compound & symmetry & theory & lowest optical phonon at the zone centre (negative if imaginary) [cm⁻¹] \\
\hline
ZnAgCu & I4mm & DFT-HSE06 & 125.3 \\